Calculations on U3Au3Sn4 (I-43d) with r²SCAN yield a maximum sphere-projected spin moment of 2.52 μB, a splitting between spin-up and spin-down bands averaged over the top 1 eV of filled states of 0.021 eV, a splitting between spin-up and spin-down bands averaged over the bottom 1 eV of empty states of 0.033 eV and an energy change from the most favourable altermagnetic order to the most favourable competing order of 6.8 meV per magnetic atom.

With r²SCAN, we obtain for CaMnSbO6 (P-31c) an average manganese spin moment with its induced spin polarisation included of 1.99 μB.

Calculations on cubic zirconium oxide with GGA-PBEsol yield an ωTO(Γ) of 245 cm^-1. Experimentally, it has a zone-centre TO phonon of 354 cm⁻¹ (fluorite).

With r²SCAN with HSE06 band edges, we obtain for the point defect F(O) in RbZn2(BO3)Cl2 (R32) an ε(+/-) − Ev of 3.96 eV and an Ec − ε(+/-) of 1.65 eV.